Computed values

hcp scandium (P6₃/mmc) | LDA | cell volume V 45.05 Å³ | number of atoms in the cell 2
Ag (silver) (Im-3m) | PW91 | cell volume V 35.96 Å³ | number of atoms in the cell 2
AgGaPH (P3m1) | r²SCAN | cell volume V 64.20 Å³ | number of formula units Z 1 | volume per atom 16.05 Å³
LiAlI4 (P-4m2) | PBE+D3(BJ) | cell volume V 199.5 Å³ | number of atoms in the cell 6
ErPt (Cmcm) | r²SCAN | cell volume V 169.8 Å³ | number of atoms in the cell 8 | volume per atom 21.23 Å³
CsYHgSe₃ (Cmcm) | r2SCAN+rVV10 | cell volume V 742.6 Å³ | number of formula units Z 4
Hf₂Zr₃Cu (P4/mmm) | PET-OMat-S (machine-learned potential) | cell volume V 126.0 Å³ | number of formula units Z 1
B1 yttrium phosphide | PBE | cell volume V 182.2 Å³ | number of atoms in the cell 8 | volume per atom 22.77 Å³
InB3N2Sb2 (P-4m2) | HSE06 | cell volume V (Z = 1) 112.4 Å³
NbVS₅ (Pnma) | HSE06 | cell volume V 850.9 Å³ | number of formula units Z 4
ScNi (Pm-3m) | PBEsol | cell volume V (Z = 1) 30.44 Å³ | volume per atom 15.22 Å³
Sr₂₃CuW₇ReO₄₈ (P1) | r2SCANh | cell volume V 1172 Å³ | number of atoms in the cell 80
Th₄AgAs₃ (Pm-3m) | r2SCAN+rVV10 | cell volume V (8 atoms) 219.1 Å³
Mg₂GeO₄ (magnesium orthogermanate) (Imma) | MACE-MPA-0 (machine-learned potential) | cell volume V 598.2 Å³ | number of formula units Z 8 | volume per atom 10.68 Å³
TaV3Ge2C2 (P3m1) | PBEsol | cell volume V (8 atoms) 97.34 Å³ | volume per atom 12.17 Å³
Sb₂RuFeO₆ (R3) | r²SCAN | cell volume V (hexagonal axes, Z = 3) 388.7 Å³
ZrHf₂CN₂ (Imm2) | PET-OMat-S (machine-learned potential) | cell volume V 145.6 Å³ | number of formula units Z 2
PdPt₅Fe₂ (I4/mmm) | r2SCAN+rVV10 (remark: not the ground state) | cell volume V 231.7 Å³ | number of formula units Z 2
SnSi₂O₆ (C2/c) | r²SCAN | cell volume V (36 atoms) 437.7 Å³
NiGeO3 (R-3) | r²SCAN | cell volume V (hexagonal axes, 30 atoms) 287.6 Å³
zinc-blende BP (F-43m) | PBE | cell volume V 93.62 Å³ | number of formula units Z 4
Gd₂Ru₂RhAl₉ (Cmcm) | PBE+U | cell volume V 958.7 Å³ | number of atoms in the cell 56
Ti3H5O (P-3m1) | r²SCAN | cell volume V 140.2 Å³ | number of formula units Z 2
Pb₂NiTeO₆ (Fm-3m) | r2SCAN+U | cell volume V (40 atoms) 506.8 Å³